First-principles data

crystal  symmetry  functional  result
Li3Tl2RhO6  C2/m  r2SCAN  m_e* (2° from c*) 0.66 m_0; electron effective mass along the b axis 0.94 m_0; m_e* (2° from [100]) 1.1 m_0
CrAl2O5  C2/c, No. 15  r2SCAN+U  m_e* (8° from [100]) 1.7 m_0; electron effective mass along the b axis 6.9 m_0; m_e* (8° from c*) 7.5 m_0